At the r2SCAN level, Y<sub>2</sub>AsS [R-3m] (wavelength: 633, thickness: 10) shows a minimum plasma energy over polarizations of 4.87 eV, an intermediate principal plasma energy normalized to the largest of 0.93, a photon-energy span of the optically clear window above the lowest-lying plasmon mode of 0.26 eV, a spectral reflectance at 633 nm of 8 %, a −Re(ε)/Im(ε) at a wavelength of 633 nm of 0.00 and a CIELAB L* of 47.
At the r2SCAN level, a (0001) slab of LaPd<sub>2</sub>In [P6<sub>3</sub>/mmc] (top layer Pd, then In) shows an E<sub>vac</sub> − E<sub>F</sub> of 4.27 eV.
At the r2SCAN level, ScMn2BC [Cmcm] shows an electric field gradient V<sub>zz</sub> at C of -1.83 ×10²¹ V/m² and a (V<sub>xx</sub> − V<sub>yy</sub>)/V<sub>zz</sub> at the C site of 0.58.
According to r2SCAN, EuRu<sub>2</sub>As<sub>2</sub> [I4/mmm] has a square root of the c-axis mean-square displacement (MSD) of Eu at 298 K of 0.092 Å, an rms displacement of Eu perpendicular to c at 298 K of 0.097 Å, a square root of the c-axis mean-square displacement (MSD) of Ru at 298 K of 0.107 Å, an rms displacement of Ru perpendicular to c at 298 K of 0.062 Å, a square root of the c-axis mean-square displacement (MSD) of As at 298 K of 0.091 Å and an rms displacement of As perpendicular to c at 298 K of 0.075 Å.
According to r2SCAN, LaMnOSe<sub>2</sub> [C2/m] has a vib. free energy (50 K) of 33 meV atom⁻¹, a vib. free energy (100 K) of 29 meV atom⁻¹, a vib. free energy (200 K) of 10 meV atom⁻¹, a vib. free energy (298 K) of -19 meV atom⁻¹, a vib. free energy (600 K) of -152 meV atom⁻¹ and a vib. free energy (1000 K) of -387 meV atom⁻¹.
At the r2SCAN+rVV10 with HSE06 band edges level, a carbon atom occupying an oxygen lattice site in α-platinum(IV) oxide [P6<sub>3</sub>mc] (2b site (1/3, 2/3, 0.39)) (remark: further charges may be stable) shows a transition level ε(0/−) measured from the VBM of 2.21 eV and a transition level ε(0/−) measured down from the CBM of 0.83 eV.
At the r2SCAN+rVV10 level, BaPdSb<sub>3</sub> [Cmcm] shows a density of states at the Fermi level of 0.40 per eV per atom.
At the r2SCAN+rVV10 level, Rb2Ga2Te3 [C2/m] shows a mean atoms-in-molecules (AIM) basin volume for Rb of 30.0 Å³, a mean atoms-in-molecules (AIM) basin volume for Ga of 20.3 Å³ and a mean atoms-in-molecules (AIM) basin volume for Te of 50.4 Å³.
At the r2SCAN level, Pd<sub>6</sub>AuGe [P4/mmm] shows a mean Bader effective charge Q<sub>B</sub> of Pd of -0.06 e, a mean Bader effective charge Q<sub>B</sub> of Au of -0.19 e and a mean Bader effective charge Q<sub>B</sub> of Ge of 0.52 e.
According to HSE06+SOC, Zr2Ni2AlSb [I-42d] has a σ<sub>a</sub>/τ (undoped, 600 K) of 0.016 ×10¹⁸ per Ω m s, a σ<sub>a</sub>/τ (undoped, 900 K) of 0.32 ×10¹⁸ per Ω m s, a σ<sub>cc</sub>/τ at zero doping and T = 600 K of 0.011 ×10¹⁸ per Ω m s and a σ<sub>cc</sub>/τ at zero doping and T = 900 K of 0.24 ×10¹⁸ per Ω m s.
According to HSE06, a (11-20) slab of NdTlS<sub>2</sub> [R-3m] (4.1 Å thick film) (remark: doubtful) has a theoretical E<sub>g</sub> of 2.86 eV.
According to r2SCAN, the ScRh<sub>3</sub>–GaAs(110) interface has an interfacial energy of -0.27 J/m2.
According to OFR2, TaNb<sub>6</sub>WC<sub>4</sub> [P3m1] has a theoretical E<sub>g</sub> of 0.00 eV.
According to r2SCAN, Ni<sub>3</sub>Cu [R-3m] has an electric field gradient V<sub>zz</sub> at Cu of -0.33 ×10²¹ V/m², a (V<sub>xx</sub> − V<sub>yy</sub>)/V<sub>zz</sub> at the Cu site of 0.00, a Cu quadrupolar coupling constant C<sub>Q</sub> (absolute value) of 1.77 MHz and a highest zero-field quadrupole resonance frequency of the Cu nuclei of 0.883 MHz.
At the r2SCAN, against HSE06's band edges level, an aluminum atom occupying a silicon lattice site in quartz (silicon dioxide) [P3<sub>2</sub>21] shows an acceptor energy level E<sub>A</sub> measured from the top of the valence band of 2.55 eV, a deepest defect energy level (above the VBM or below the CBM, whichever is closer) of 2.55 eV, a defect-related photoluminescence (PL) peak energy of 3.81 eV and a classical energy barrier to non-radiative capture at the defect of 2.57 eV.
At the r2SCAN level, SrPuO<sub>2</sub>(SeO<sub>3</sub>)<sub>2</sub> [P-1] shows an electron effective mass at 7° from the b axis of 16 m_0.